First-principles data

r²SCAN+rVV10 run on TiPb15O17 (space group Pmm2) finished: shear modulus G = 22 GPa, modulus of elasticity in tension = 55 GPa
r²SCAN+rVV10 run on NbHfSe4 (space group C2/m) finished: spectral position of the reflectivity minimum = 410 nm, reflectivity at the dip = 24 %